DFT results

At the r2SCAN+U and HSE06 level, tetragonal CoZn2O4 (space group #91) shows a maximum squared thickness-shear coupling factor of 0.0 %, a largest thin-film piezoelectric coefficient e31,f of 0.03 C/m2 and an energy-harvesting figure of merit FOM_max of 0.01 GPa.

According to r2SCAN + spin-orbit coupling, holes in orthorhombic NiTaB2 (space group #62) (remark: The undoped crystal's own electrons and holes change the coefficient by 10 μV/K or more up to 10²¹ per cm³ at 300 K, up to 10²¹ at 600 K and up to 10²¹ at 900 K, and the second set's often at heavier doping and lower temperature too. Those values hang on the overlap, and on giving electrons and holes the same relaxation time. r2SCAN can close a real gap. HSE06 gives these bands no gap) has a Seebeck coefficient (1e+18 cm⁻³ doping, 300 K) of 1 uV/K, a Seebeck coefficient (1e+19 cm⁻³ doping, 300 K) of 1 uV/K, a Seebeck coefficient (1e+20 cm⁻³ doping, 300 K) of 2 uV/K and a Seebeck coefficient (1e+21 cm⁻³ doping, 300 K) of 2 uV/K.

According to MACE-MPA-0 (machine-learned potential), BaAuZn2Pb (space group I4mm) has a Voigt–Reuss–Hill shear modulus of 11.97 GPa, an E_VRH of 32.63 GPa, an elastic stiffness coefficient c11 of 71.40 GPa, an elastic stiffness coefficient c12 of 14.12 GPa, an elastic stiffness coefficient c13 of 35.47 GPa and an elastic stiffness coefficient c33 of 45.70 GPa.

According to r²SCAN, monoclinic Ga2InMg8 (space group #12) has a mean Bader basin volume V_Bader of Mg of 9.3 Å3, a mean Bader basin volume V_Bader of In of 56.6 Å3 and a mean Bader basin volume V_Bader of Ga of 50.7 Å3.

According to r²SCAN, MnPt8Ga2 (space group C2/m) has a Mn spin moment magnitude (with SOC) of 4.03 μ_B.

According to r2SCAN+U+rVV10, tetragonal CrTl2Cl5 (space group #123) has a computed lowest direct bandgap of 1.72 eV and a computed SOC-corrected band gap of 1.71 eV.

At the HSE level, monoclinic Lu2AlO7P (space group #8) shows a computed energy band gap of 6.3 eV.

At the r2SCAN+U level, monoclinic NpGaRb2Br6 (space group #14) shows an absolute value of eQV_zz/h at the gallium nucleus of 2.53 MHz and a max. NQR freq. (Ga) of 1.41 MHz.

According to r²SCAN, hexagonal Ni7Fe2 (space group #189) has a mean Bader basin volume V_Bader of Fe of 10.3 Å3 and a mean Bader basin volume V_Bader of Ni of 11.0 Å3.

According to r²SCAN, tetragonal Ga4InCu3Sr2 (space group #115) has a L* of 83, a CIE 1976 a* coordinate of -2, a yellowness (b*) of 14 and a metric chroma C*ab of 14.

At the r²SCAN level, SrCaP2 (space group P-62m) shows an enthalpy of formation of -1.3 eV/atom.

At the r²SCAN level, MnIr3Al4 (space group Pmmm) shows a Drude plasma frequency of 4.29 eV, a square root of the mean-square Fermi velocity of 5.40 ×10⁵ m/s, a λ × ρ0 of 16.5 ×10⁻¹⁶ Ω m², a smallest principal plasma frequency of 3.30 eV, a plasma frequency along the direction where it is highest of 5.14 eV and a ρλ product along the best axis of 11.3 ×10⁻¹⁶ Ω m².

According to r²SCAN, triclinic NbAg7S6 (space group #1) has a Vzz(Nb) of 2.82 ×10²¹ V/m², a niobium electric field gradient (EFG) asymmetry parameter of 0.67, an absolute value of eQV_zz/h at the niobium nucleus of 21.8 MHz and a max. NQR freq. (Nb) of 3.50 MHz.

At the r2SCAN+rVV10 level, monoclinic CdPbSr2Cl8 (space group #10) shows an E_above_hull of 72 meV atom⁻¹, a cohesion energy of 3.69 eV/atom, a mass density of 3.62 g/cm³ and a SOC-corrected formation energy of -2.090 eV/atom.

According to r2SCAN+rVV10, monoclinic Bi3TeS6 (space group #11) (no spin) has a mass density of 6.08 g/cm³, a cohesion energy of 3.18 eV/atom and a N(EF) of 0.117 per eV per atom.

According to r²SCAN, tetragonal Ga6ZnCa (space group #123) has a hyperbolic bandwidth of 0.00 eV and an absorptive part ε2 of the interband dielectric function averaged from 800 to 2500 nm of 44.

According to r²SCAN, orthorhombic Rh3Ca2P3 (space group #71) has a real permittivity ε′ at 633 nm of -1.5 and an imaginary relative permittivity (2nk) at 633 nm of 17.

According to r2SCAN+U+rVV10, orthorhombic TiRb2Br5 (space group #47) has a net magnetization of 0.0 Bohr magnetons per atom.

At the r²SCAN level, trigonal ZnAu10Mg6 (space group #162) shows a real permittivity ε′ at 633 nm of -23 and an imaginary relative permittivity (2nk) at 633 nm of 12.

At the r²SCAN level, orthorhombic PtRhGe2 (space group #31) shows an imaginary part of the interband dielectric function at 0.5 eV of 3.5, an imaginary part of the interband dielectric function at 0.75 eV of 7.3, an imaginary part of the interband dielectric function at 1 eV of 15, an imaginary part of the interband dielectric function at 1.25 eV of 18, an imaginary part of the interband dielectric function at 1.5 eV of 20 and an imaginary part of the interband dielectric function at 2 eV of 20.

According to r²SCAN, PdCuAs (space group I4mm) has a reflection dip wavelength λ_dip of 700 nm and a reflectance at the dip of 51 %.

According to r2SCAN+rVV10, orthorhombic CeTe3 (space group #63) has a mean Bader basin volume V_Bader of Ce of 21.2 Å3 and a mean Bader basin volume V_Bader of Te of 34.7 Å3.

According to r2SCAN+U, KCr3O5 (space group C2/m) has an E_above_hull of 0.0 meV atom⁻¹ and a mass density of 4.47 g/cm³.

At the r²SCAN level, MnPd4Au3 (space group I4/mmm) shows a C11 of 203 GPa, a C12 of 126 GPa, a C13 of 153 GPa, a C33 of 196 GPa, a C44 of 77.4 GPa and a C66 of 46.4 GPa.

According to r²SCAN, the (110) surface of Eu3Ag2 (space group P4/mbm) (ending in half a plane of Eu over Eu) has a magnetic moment within the atomic spheres of the uppermost Eu atoms of 7.04 μ_B.

At the r2SCAN + spin-orbit coupling level, monoclinic AgC12N2H8Cl (space group #5) shows a valence-band spin splitting of 0.00 meV, a linear-in-k valence-band spin-splitting parameter of 0.13 eV Å and a CB spin splitting of 0.00 meV.

At the r²SCAN level, a (310)-oriented surface of cubic PdMg2Li (space group #225) shows an E_surf of 1.0 J m-2.

At the r²SCAN level, hexagonal SnCuHf4C2 (space group #187) shows a DOS at the Fermi level (SOC included) of 0.62 per eV per atom.

At the r²SCAN level, Nb5Mn3 (space group P4/mmm) shows an average net Bader charge per Nb atom of 0.45 e and an average net Bader charge per Mn atom of -0.74 e.

According to r²SCAN, monoclinic Mo5TaHgY9O32 (space group #3) (temperature: 300) has a r2SCAN-BTE phonon thermal conductivity at 300 K, maximised over all directions of 1.84 W/(m·K), a direction-averaged phonon thermal conductivity of the isotopically pure crystal at 300 K from the Boltzmann transport equation with r2SCAN of 1.51 W/(m·K), a four-phonon (4ph) share of scattering among the phonons responsible for heat transport at 300 K from the Peierls–Boltzmann equation in r2SCAN of 11.8 %, a r2SCAN BTE mean free path Λ50 at 50% thermal conductivity accumulation at 300 K of 9.0 nm, a κ_lat along the a axis at 300 K from the phonon Boltzmann equation in r2SCAN of 1.58 W/(m·K) and a κph(300 K) parallel to b from the Peierls–Boltzmann equation at the r²SCAN level of 1.24 W/(m·K).

At the r2SCAN+rVV10 level, TlScSnS3 (space group Cmcm) shows a computed energy band gap of 0.6 eV.

According to r²SCAN, monoclinic Au2RbCs4H (space group #12) has an optical reflectivity R at 450 nm of 7 %, an optical reflectivity R at 550 nm of 6 %, an optical reflectivity R at 633 nm of 13 % and an optical reflectivity R at 650 nm of 14 %.